crystal	symmetry	functional	result
BaRh4As12	Im-3	r2SCAN+rVV10	total spin moment 0.00 μB per formula unit
BiCoS₅Y	P1	r2SCAN+rVV10	M_tot 0.00 μB per formula unit